First-principles data

NiSn (P63/mmc, no. 194), (10-10) slab, 13.6 Å slab / r2SCAN+rVV10 / surface energy σ 1.5 J m-2
YNiAl3 (Pnma), (101) surface, ending in Al over Al and Y / r²SCAN / surface energy σ 1.5 J m-2
BaGe(AsO4)2 (C2/m), (001) surface, ending in half a plane of Ba over O / r²SCAN / surface energy σ 0.8 J m-2
Zr2S (P63/mmc, no. 194), (10-11) slab / r2SCAN+rVV10 / surface energy σ 2.0 J m-2
AsTe (Fm-3m), (111) surface, ending in half a plane of As over Te / r2SCAN+rVV10 / surface energy σ 0.5 J m-2
Rb7TlCrMo7Sb8O48 (Cm, no. 8), (1 1 -1) slab, spin polarization neglected / r²SCAN (remark: may be polar) / surface energy σ 0.8 J m-2
MgAl2Nb4O10 (Pnnm), (100) surface / r²SCAN / surface energy σ 1.9 J m-2
Ag2HgSnSeS3 (Cm), (110) surface / r2SCAN+rVV10 / surface energy σ 0.4 J m-2
CoGa2Al (Cmcm, no. 63), (1 1 2) slab / r²SCAN / surface energy σ 1.3 J m-2
ScSbO4 (P2/c), (010) surface / r²SCAN / surface energy σ 1.3 J m-2
Cs2CeCl6 (cesium hexachlorocerate(IV)) (P-3m1, no. 164), (0001) slab, 6.0 Å slab / r²SCAN / surface energy σ 0.1 J m-2
ZrTiCl2 (R3m, no. 160), (0001) slab / r2SCAN+rVV10 / surface energy σ 0.1 J m-2
Sc3PdAl3Ge2 (P-62m), (10-10) surface / r2SCAN+rVV10 / surface energy σ 1.4 J m-2
DyMg (Pm-3m), (110) surface, ending in DyMg over DyMg / r²SCAN / surface energy σ 1.0 J m-2
Co4ZnGa3 (R-3m), (10-10) surface, 3.5 Å film / GGA-PBEsol / surface energy σ 2.1 J m-2
SbAs3Te6 (P21/m, no. 11), (1 0 -2) slab / r2SCAN+rVV10 / surface energy σ 0.2 J m-2